Simulation summary

Q: What does r²SCAN give for Cu2Zn3 [Imma]?
A: The electronic DOS at the Fermi energy is 0.24 per eV per atom.

Q: What does r²SCAN give for YCo2B2 [I4/mmm]?
A: The electronic DOS at the Fermi energy is 0.30 per eV per atom.

Task: estimate the r²SCAN result for PS2Sc6Te3 [C2/m].
Answer: electronic DOS at the Fermi energy 0.41 per eV per atom

Task: estimate the r²SCAN result for AgAl4Ga2La [P4/mmm].
Answer: electronic DOS at the Fermi energy 0.25 per eV per atom

Q: What does r²SCAN give for Ga9Mg3Zn2 [Immm]?
A: The electronic DOS at the Fermi energy is 0.32 per eV per atom.

Task: estimate the r²SCAN+rVV10 result for C18H12CuS12 [P-1].
Answer: electronic DOS at the Fermi energy 0.064 per eV per atom

Task: estimate the r²SCAN result for Ga3ZnZr4 [Pmm2].
Answer: electronic DOS at the Fermi energy 0.64 per eV per atom

Task: estimate the r²SCAN result for GaSnY4 [C2/c].
Answer: electronic DOS at the Fermi energy 0.57 per eV per atom

Q: What does r²SCAN give for Ca6AgGa5 [Cmmm]?
A: The electronic DOS at the Fermi energy is 0.53 per eV per atom.

Q: What does r²SCAN give for B8Ni2Ru18Ti9 [P4/mbm]?
A: The electronic DOS at the Fermi energy is 0.43 per eV per atom.

Task: estimate the r²SCAN result for D019 AlZr3.
Answer: electronic DOS at the Fermi energy 0.60 per eV per atom

Q: What does r²SCAN give for Na2S6TiV2 [C2/m]?
A: The electronic DOS at the Fermi energy is 0.16 per eV per atom.